1. Rh$_2$Sr [No. 194]: DFT (r2SCAN) mean atomic volume 19 Å³/atom